Simulation summary

Formula & Symmetry & Functional & Remark & Result \\
\hline
lead zirconium tin oxide Pb$_{2}$ZrSnO$_{6}$ & P4mm & DFT-r2SCAN & - & unit cell volume (10 atoms) 141.0 Å³ \\
zirconium titanium palladium silicide ZrTiPd$_{2}$Si$_{4}$ & Pm & DFT-PBEsol & - & unit cell volume 123.5 Å³; number of formula units Z 1; volume per atom 15.44 Å³ \\
Co2VGa & Fm-3m & vdW-DF-cx & - & cell volume 184.8 Å³; number of atoms in the cell 16; volume per atom 11.55 Å³ \\
Ge$_{2}$SSe & Pmn2$_{1}$ & optB88-vdW & - & volume of the conventional unit cell 192.8 Å³; number of formula units Z 2 \\
LiTeO$_{3}$F & C2/m & rVV10 & - & unit cell volume 347.8 Å³; number of atoms in the cell 24; volume per atom 14.49 Å³ \\
paramelaconite (Cu$_{4}$O$_{3}$) & - & r²SCAN+U & - & unit-cell volume 333.2 Å³; number of atoms in the cell 28; volume per atom 11.90 Å³ \\
Ta-Nb compound Ta$_{2}$Nb$_{3}$ & Fmmm & DFT-r2SCAN & - & unit cell volume 361.3 Å³; number of formula units Z 4 \\
Sr$_{2}$Ca$_{2}$Be$_{3}$SO$_{4}$F$_{12}$ & P$\bar{4}$m2 & r²SCAN+rVV10 & - & cell volume (Z = 1) 307.2 Å³; volume per atom 12.80 Å³ \\
lithium manganese antimonide Li$_{4}$Mn$_{2}$Sb$_{3}$ & Imm2 & DFT-r2SCAN & - & unit cell volume 406.8 Å³; number of formula units Z 2; volume per atom 22.60 Å³ \\
TlAuCl4 & P4/mcc & r²SCAN+rVV10 & - & conventional cell volume 336.8 Å³; number of formula units Z 2 \\
NbAu2 & Fd-3m & DFT-PBEsol & - & unit cell volume 423.2 Å³; number of atoms in the cell 24; volume per atom 17.63 Å³ \\
calcium magnesium lanthanum selenide CaMgLa$_{4}$Se$_{6}$ & P2/m & PET-OMat-S (machine-learned potential) & - & unit cell volume 324.2 Å³; number of formula units Z 1 \\
Hf$_{2}$As$_{2}$BrI & Pmm2 & PBE+D3(BJ) & - & unit cell volume 161.8 Å³; number of atoms in the cell 6 \\
hafnium germanate & Cmmm & DFT-PBE & - & cell volume V (Z = 2) 135.9 Å³; volume per atom 11.33 Å³ \\
indium antimonide & P4/nmm & r²SCAN+rVV10 & - & volume of the conventional unit cell (Z = 2) 116.1 Å³ \\
KTh2(PO4)3 & C2/c & DFT-r2SCAN & - & conventional cell volume 969.1 Å³; number of formula units Z 4 \\
Mg3CdZr4Zn4 & I4mm & HSEsol & - & unit cell volume 458.7 Å³; number of formula units Z 2 \\
strontium nickelate & P6$_{3}$mc & DFT-HSE06 & - & volume of the conventional unit cell 120.9 Å³; number of formula units Z 2 \\
HfSSe & R3m & r²SCAN+D3(BJ) & - & unit cell volume (hexagonal axes, Z = 3) 211.6 Å³ \\
Ca-Mg-Zn-Ga compound CaMgZn$_{2}$Ga & I$\bar{4}$m2 & SG4 & - & conventional cell volume (10 atoms) 199.7 Å³; volume per atom 19.97 Å³ \\
stishovite (silica) & P4$_{2}$/mnm & DFT-r2SCAN & - & cell volume V 46.75 Å³; number of formula units Z 2; volume per atom 7.791 Å³ \\
SiGe & P3m1 & GFN1-xTB (tight binding) & - & cell volume V 184.8 Å³; number of atoms in the cell 8 \\
GaAlNSb & Pmm2 & PET-MAD-S 1.6 (machine-learned potential) & - & cell volume 73.01 Å³; number of formula units Z 1 \\
La-Y-Ni compound LaYNi$_{2}$ & Pm & DFT-PBEsol & - & unit cell volume (Z = 1) 81.68 Å³; volume per atom 20.42 Å³ \\
V & Im-3m & PET-MAD-S 1.6 (machine-learned potential) & - & cell volume 26.95 Å³; number of atoms in the cell 2 \\
bromine trifluoride & Cmc2$_{1}$ & rev-vdW-DF2 & doubtful & unit-cell volume (16 atoms) 260.3 Å³ \\
NO$_{2}$BF$_{4}$ & P2$_{1}$/c & r²SCAN+rVV10 & - & unit cell volume 376.3 Å³; number of atoms in the cell 32 \\
Ga8TeSe4S3 & P3m1 & rev-vdW-DF2 & - & conventional cell volume 390.6 Å³; number of formula units Z 1 \\
SnZrS$_{2}$Te$_{2}$ & P3m1 & r²SCAN+D3(BJ)+SOC & - & unit cell volume (6 atoms) 164.0 Å³ \\
HfTaSi & Ima2 & PET-OMat-S (machine-learned potential) & - & unit cell volume (Z = 4) 207.5 Å³; volume per atom 17.29 Å³ \\
HoAu3 & Pmmn & DFT-PBE & - & volume of the unit cell (8 atoms) 159.8 Å³ \\
Cs3In2Sb3 & Cmcm & r²SCAN+rVV10 & - & unit cell volume 1419 Å³; number of formula units Z 4 \\